EAM (force field) run on WPd2Ag in P4/mmm finished: bulk modulus = 127 GPa
r²SCAN run on WPt₂ in Immm, #71, temp. 600 K (remark: metallic, and in good metals electrons carry most of the heat; by r2SCAN, their part is 45 W/(m K) at 300 K; the lattice part leaves out scattering by electrons, so may be too high) finished: lattice thermal conductivity = 6.2 W/(m K), isotopically pure lattice thermal conductivity = 6.3 W/(m K), lattice thermal conductivity in 100 nm grains = 5.3 W/(m K), lattice thermal diffusivity = 2.3 mm²/s, isochoric heat capacity = 2.71 MJ/(m³ K), heat capacity weighted anharmonic linewidth percent of frequency = 1.3
r²SCAN run on Ge₂NbO₆ in C2/m, #12 finished: formation energy = -2.14 eV/atom
r2SCAN+rVV10 with HSE06 band edges run on tetragonal ZrO₂(101)/rhombohedral Bi₂Te₂Se(0001) heterojunction finished: valence offset (film less substrate) = -2.60 eV